{"formula": "ScIr2Co", "sg": "C2/m", "xc": "PBEsol", "remark": "another spin order may be lower", "magnetic moment per formula unit [μB]": 0.60}
{"formula": "orthorhombic TiWMoCo", "sg": "Imm2", "xc": "r²SCAN", "remark": "another spin order may be lower", "total magnetic moment [μB per formula unit]": 1.56}
{"formula": "monoclinic Sc3ZrO", "sg": "Cm", "xc": "r²SCAN", "magnetic moment [μB per formula unit]": 0.00}
{"formula": "K2AgCoF6", "sg": "Fm-3m", "xc": "PBE", "remark": "other calculations of this phase find no net moment", "total magnetic moment [μB per formula unit]": 3.01}
{"formula": "monoclinic Mn2(BF4)F3", "sg": "C2", "xc": "r²SCAN+U+rVV10", "magnetic moment [μB/formula unit]": 0.00}
{"formula": "orthorhombic neodymium tantalate (NdTaO4)", "sg": "Cmc21", "xc": "r²SCANh", "remark": "4f moments left out", "total magnetic moment per formula unit [μB]": 0.00}
{"formula": "cubic CuRh2O4", "xc": "PBEsol", "M_tot per f.u. [μ_B]": 0.73}
{"formula": "rhombohedral Cs3Au3Bi2", "sg": "R-3m", "xc": "r²SCAN+rVV10", "total magnetic moment [μB/formula unit]": 0.00}
{"formula": "trigonal Ni5Mn7F24", "sg": "P312", "xc": "r²SCAN+U", "total spin moment per formula unit [μB]": 25.00}
{"formula": "tetragonal TlCuBrCl2", "sg": "I4/mcm", "xc": "r²SCAN+rVV10", "total spin moment per formula unit [μB]": 0.00}
{"formula": "cubic Zr4Ni4Sn3Sb", "sg": "P-43m", "xc": "r²SCAN+rVV10", "total spin moment [μB/formula unit]": 0.00}
{"formula": "orthorhombic SrCuScS3", "sg": "Cmcm", "xc": "r²SCAN", "total magnetic moment [μB/formula unit]": 0.00}